Simulation summary

At the r²SCAN level, the strontium copper ruthenium oxide Sr6CuRu2O12 [C2/m] shows a 46 component of the elastic stiffness tensor in Voigt notation of 0.1 GPa.
According to r²SCAN, the hafnium molybdenum boride Hf9Mo4B [P63/mmc] has a 11 component of the elastic stiffness tensor in Voigt notation of 230 GPa, a 12 component of the elastic stiffness tensor in Voigt notation of 108 GPa, a 13 component of the elastic stiffness tensor in Voigt notation of 103 GPa, a 33 component of the elastic stiffness tensor in Voigt notation of 270 GPa and a 44 component of the elastic stiffness tensor in Voigt notation of 71.3 GPa.